First-principles data

We ran r2SCAN meta-GGA on Nb₉Fe₂Ru (space group C2/m) (ε_biax = +2% in the (001) plane) and found that its longest Ru–X distance (X = first-shell neighbor) is 2.820 Å and its out-of-plane strain normal to (001) is -2.018 %.